{"compound": "ScNiCuZn", "space_group": "F-43m", "method": "PET-OMat-S (machine-learned potential)", "unit cell volume [Å³]": 228.4, "number of atoms in the cell": 16}
{"compound": "Cd3Hg2Se3Te2", "space_group": "Cm", "method": "MACE-MPA-0 (machine-learned potential)", "unit cell volume [Å³]": 659.5, "number of formula units Z": 2}
{"compound": "Zn3MgSe4", "space_group": "Cm", "method": "DFT (PBEsol)", "unit cell volume [Å³]": 372.9, "number of formula units Z": 2}
{"compound": "Sn2LaKO6", "space_group": "P4/mmm", "method": "DFT (PBEsol)", "unit cell volume [Å³]": 134.0, "number of atoms in the cell": 10}
{"compound": "SO3", "space_group": "Cmcm", "method": "DFT (LDA)", "remark": "doubtful: it relaxed to a cell whose proportions differ from the given one's by over 8%", "unit cell volume [Å³]": 256.7, "number of formula units Z": 4, "volume per atom [Å³]": 16.04}
{"compound": "cubic strontium chromite", "method": "DFT (PBEsol)", "unit cell volume [Å³]": 54.05, "number of atoms in the cell": 5}
{"compound": "K2Sn2Se5S", "space_group": "P1", "method": "r²SCAN+D3(BJ)", "unit cell volume [Å³]": 301.2, "number of formula units Z": 1}
{"compound": "2H-gallium(III) antimonide", "method": "PET-MAD-S 1.6 (machine-learned potential)", "unit cell volume (4 atoms) [Å³]": 115.7}
{"compound": "Mo2WTaGe4Si4", "space_group": "Imm2", "method": "MACE-MPA-0 (machine-learned potential)", "unit cell volume [Å³]": 350.3, "number of atoms in the cell": 24}
{"compound": "KNbO3", "space_group": "Pm-3m", "method": "MACE-MPA-0 (machine-learned potential)", "unit cell volume [Å³]": 66.77, "number of atoms in the cell": 5, "volume per atom [Å³]": 13.35}
{"compound": "NaHg3O3I", "space_group": "R-3", "method": "r²SCAN+rVV10", "unit cell volume (hexagonal axes, 48 atoms) [Å³]": 1055}
{"compound": "FeMnLi2O4", "space_group": "Imma", "method": "r²SCAN+U", "unit cell volume [Å³]": 292.8, "number of formula units Z": 4}
{"compound": "CoNi2OsRhIr2Pt3", "space_group": "P4mm", "method": "DFT (PBEsol)", "unit cell volume (Z = 1) [Å³]": 132.5, "volume per atom [Å³]": 13.25}
{"compound": "ZnMgSe2", "space_group": "R3m", "method": "MACE-MPA-0+D3(BJ) (machine-learned potential)", "unit cell volume (hexagonal axes) [Å³]": 586.4, "number of formula units Z": 6, "volume per atom [Å³]": 24.44}
{"compound": "In2Ca2SrAs4", "space_group": "C2/m", "method": "HISS", "unit cell volume [Å³]": 523.2, "number of atoms in the cell": 18}
{"compound": "Zr4HfS3Se7", "space_group": "P3m1", "method": "rVV10", "unit cell volume [Å³]": 376.5, "number of formula units Z": 1}
{"compound": "HgMgS2", "space_group": "P3m1", "method": "DFT (PBEsol)", "unit cell volume [Å³]": 191.6, "number of formula units Z": 2}
{"compound": "Hg4YNaO4", "space_group": "C2/c", "method": "DFT (r2SCAN)", "unit cell volume (Z = 4) [Å³]": 714.0}
{"compound": "Zr5HfC2N4", "space_group": "Pm", "method": "DFT (PBEsol)", "unit cell volume [Å³]": 144.6, "number of atoms in the cell": 12}
{"compound": "Zr4BN3", "space_group": "Pm-3m", "method": "mBEEF", "unit cell volume (Z = 1) [Å³]": 99.99, "volume per atom [Å³]": 12.50}
{"compound": "In3AsSe6", "space_group": "Pm", "method": "DFT (r2SCAN)", "unit cell volume (10 atoms) [Å³]": 279.3, "volume per atom [Å³]": 27.93}
{"compound": "YLa3O6", "space_group": "R-3", "method": "DFT (PBEsol)", "unit cell volume (hexagonal axes, 30 atoms) [Å³]": 519.1}
{"compound": "In4GaAs5", "space_group": "Cm", "method": "DFT (PBEsol)", "unit cell volume [Å³]": 541.2, "number of formula units Z": 2, "volume per atom [Å³]": 27.06}
{"compound": "CdSb2O6", "space_group": "P-31m", "method": "r²SCAN+rVV10", "unit cell volume (Z = 1) [Å³]": 114.2}
{"compound": "Hf3TeSe5", "space_group": "P31m", "method": "r²SCAN+rVV10", "unit cell volume (9 atoms) [Å³]": 238.0, "volume per atom [Å³]": 26.44}
{"compound": "tetragonal barium dioxide", "method": "MACE-MPA-0 (machine-learned potential)", "unit cell volume [Å³]": 104.4, "number of atoms in the cell": 6}
{"compound": "NaLiHfCl6", "space_group": "P-31c", "method": "r²SCAN+rVV10", "unit cell volume [Å³]": 424.3, "number of formula units Z": 2}
{"compound": "GaIn7As8", "space_group": "Pm", "method": "PBE+D4", "unit cell volume [Å³]": 449.4, "number of formula units Z": 1}
{"compound": "Li2KSb", "space_group": "Pmmn", "method": "AM05", "unit cell volume [Å³]": 220.5, "number of atoms in the cell": 8}
{"compound": "magnetoplumbite-type strontium hexagallate", "method": "hybrid DFT (HSE06)", "unit cell volume [Å³]": 663.7, "number of formula units Z": 2}
{"compound": "Ga2In2P3As", "space_group": "Cm", "method": "GFN1-xTB (tight binding)", "unit cell volume (16 atoms) [Å³]": 390.8}
{"compound": "Sn3Si5", "space_group": "P3m1", "method": "DFT (PBE)", "unit cell volume (8 atoms) [Å³]": 207.1}